Computed values

Ba4YU3O12 (C2/m) by r²SCAN+U -> volume of the conventional unit cell (Z = 2) 682.8 Å³
ZrTaSi (P4/nmm, no. 129) by GGA-PBEsol -> volume of the conventional unit cell 106.5 Å³, number of formula units Z 2
NiPS$_3$ (C2/m, no. 12) by PBE+D3(BJ) (remark: not the ground state) -> volume of the conventional unit cell (20 atoms) 353.8 Å³, volume per atom 17.69 Å³
RuIr$_3$ (Pm$\bar{3}$m, no. 221) by GGA-PBEsol -> volume of the conventional unit cell (Z = 1) 55.41 Å³
CuGaSiSe$_4$ (I$\bar{4}$, no. 82) by GGA-PBEsol -> volume of the conventional unit cell 315.9 Å³, number of formula units Z 2
LaCu$_3$Pd$_4$O$_{12}$ (Im$\bar{3}$, no. 204) by r2SCAN meta-GGA -> volume of the conventional unit cell 428.0 Å³, number of formula units Z 2, volume per atom 10.70 Å³
Mn$_{13}$FeSi$_2$O$_{22}$ (P$\bar{3}$m1, no. 164) by r²SCAN+U -> volume of the conventional unit cell 426.7 Å³, number of atoms in the cell 38
zircon-type LuVO$_4$ by r2SCAN meta-GGA -> volume of the conventional unit cell 306.0 Å³, number of atoms in the cell 24, volume per atom 12.75 Å³